Q: What does r2SCAN give for Sr2ZnGa2 (C2/m)?
A: The modulus of rigidity is 23.0 GPa, the Young modulus is 57.2 GPa, the Poisson ratio (ν) is 0.25, the density is 4.81 g/cm^3, the bulk modulus B is 37.3 GPa and the A^U is 0.42.

Q: What does SCAN give for MnAlSbS (#160) (remark: not the ground state)?
A: The largest on-site spin moment is 4.451 μB.

Q: What does r2SCAN give for hexagonal MoTe2 (carriers: electrons, per-atom: 0.05)?
A: The SC transition temperature (r2SCAN, electron-doped, 0.05 e⁻/atom) is 8.8 K, the anisotropic Tc at a doping of 0.05 electrons per atom (r2SCAN) is 8.9 K, the e-ph coupling parameter for 0.05 excess electrons per atom using the r²SCAN functional is 1.30 and the logarithmic average phonon frequency ω_log at a doping of 0.05 electrons per atom in r2SCAN is 7.5 meV.
When MoTe2 (Td, Pmn21) is measured, the superconducting temperature is 0.12 K (bulk).

Task: estimate the r²SCAN with HSE06 band edges result for calcium on the titanium site (CaTi) in CaTi2O5 (#55) (Wyck. 4h, x/a = 0.12, y/b = 0.64, z/c = 0.5).
Answer: E_CBM - E(4+/3+) 3.87 eV, E(-/2-) - E_VBM 1.41 eV and E_CBM - E(-/2-) 2.88 eV

Task: estimate the evGW@r²SCAN result for SrCu2SiSe4 (#23).
Answer: computed energy band gap 1.35 eV

Q: What does r2SCAN give for BaPdZn3 (#221)?
A: The optical reflectivity R at 450 nm is 55 %, the optical reflectivity R at 550 nm is 53 %, the optical reflectivity R at 633 nm is 43 % and the optical reflectivity R at 650 nm is 42 %.

Task: estimate the HSE06 result for a vacancy–vacancy defect pair (VAl–VO) in theta-Al2O3 (#12).
Answer: E(2+/+) - E_VBM 0.09 eV, E_CBM - E(2+/+) 6.48 eV, E(+/0) - E_VBM 0.84 eV, E_CBM - E(+/0) 5.73 eV, E(0/-) - E_VBM 1.56 eV and E_CBM - E(0/-) 5.01 eV

Task: estimate the r²SCAN+U result for Ruddlesden–Popper K2NiF4.
Answer: highest phonon frequency ω_max 525 1/cm, highest long-wavelength LO phonon frequency ωLO 510 1/cm, DOS-weighted average phonon frequency ωav 218 1/cm, Debye temperature ΘD based on the mean phonon frequency ⟨ω⟩ 419 K, largest phonon DOS gap 0 1/cm and zero-point energy 40.6 meV per atom

Q: What does r2SCAN give for Ca3Ag5Ga6 (#71)?
A: The computed energy band gap is 0.00 eV.

Task: estimate the PBEsol result for Nb5Mn (#65) (remark: without LO-TO splitting).
Answer: highest optical phonon frequency at Γ 257 1/cm

Task: estimate the r2SCAN result for Hf2MoIr (#123).
Answer: average Bader charge of Hf 1.42 e, average Bader charge of Mo -1.03 e and average Bader charge of Ir -1.81 e

Q: What does r2SCAN give for Pb7Br2F12 (P-6)?
A: The me* is 1.50 mₑ.